Calculated properties

When Mg$_5$ZnS$_3$Se$_3$ [#146] is calculated with PBEsol, the CBM effective mass is 0.22 m0.

We ran r2SCAN on Sc$_2$PtAu [#225] and found that its perceptual lightness L* is 68, its a* is 14, its CIELAB b* (+ yellow, − blue) is 28 and its metric chroma C*$_{ab}$ is 31.

When CoPt4 [I4/m] is calculated with r2SCAN, the ε$_1$ at 633 nm is -13 and the imaginary relative permittivity (2nk) at 633 nm is 30.

When Fm-3m Cu(111) on Fddd SrN6(113) is calculated with r2SCAN+rVV10 (remark: this method failed a lab check: work of separation), the work of interfacial separation is 0.531 J m⁻².

We ran r2SCAN on the potassium silver rhodium fluoride KAgRhF₆ [#149] and found that its local magnetic moment on Ag is 0.10 μB, its local magnetic moment on Rh is 0.51 μB and its local magnetic moment on F is 0.04 μB.

When SnICl [#62] is calculated with r2SCAN+rVV10, the second-order elastic constant C$_{11}$ is 25.9 GPa, the second-order elastic constant C$_{12}$ is 10.2 GPa, the second-order elastic constant C$_{13}$ is 5.0 GPa, the second-order elastic constant C$_{22}$ is 40.6 GPa, the second-order elastic constant C$_{23}$ is 16.3 GPa and the second-order elastic constant C$_{33}$ is 25.3 GPa.

We ran a dielectric-dependent hybrid + spin-orbit coupling on SrZr0.5Ti0.5O3/SrHfO3 on SrZr0.5Ti0.5O3(001) (remark: this method failed a lab check: barrier for electrons) and found that its ΔE$_c$ (SrHfO$_3$ relative to SrZr$_{0.5}$Ti$_{0.5}$O$_3$) is 1.442 eV.

We ran PBEsol on YCuIn [C2/m] (remark: without LO-TO splitting) and found that its maximum zone-center phonon frequency (no LO-TO splitting) is 196 cm^-1.

When Nb2RuAg3 [P63/mmc] is calculated with PBEsol, the C33 is 242.5 GPa, the C44 is 40.58 GPa, the Poisson's ratio (Hill) is 0.374, the polycrystalline longitudinal elastic wave velocity v$_l$ is 4.840 km/s, the transverse elastic wave velocity in the polycrystal is 2.168 km/s and the Debye temperature from elastic constants is 284.5 K.

Experimentally, NH4SCN (P21/c) has a density of 1305 kg/m³, or 1.305 g/cm³ (monoclinic, 298 K). We ran r2SCAN+rVV10 on NH$_4$SCN [#14] and found that its energy above the convex hull is 55 meV per atom, its cohesive energy is 3.94 eV per atom and its density ρ is 1.38 g cm⁻³.

We ran r2SCAN+rVV10 on Mg$_2$SnCl$_6$ [#162] and found that its electron density-of-states effective mass is 3.7 m0, its effective density of states for electrons at T = 300 K is 1.8e+20 cm^-3, its splitting between the lowest and second-lowest conduction bands is 0.00 eV, its hole mass is 1.0 m0, its hole DOS mass m$_{dh}$ is 1.6 m0 and its effective density of states at the valence band edge at 300 K is 5e+19 cm^-3.

When Sc$_3$SbSe$_2$ [#15] is calculated with r2SCAN, the ε$_2$^inter(0.5 eV) is 23, the ε$_2$^inter(0.75 eV) is 6.5, the ε$_2$^inter(1 eV) is 3.5, the ε$_2$^inter(1.25 eV) is 3.2, the ε$_2$^inter(1.5 eV) is 4.1 and the ε$_2$^inter(2 eV) is 5.9.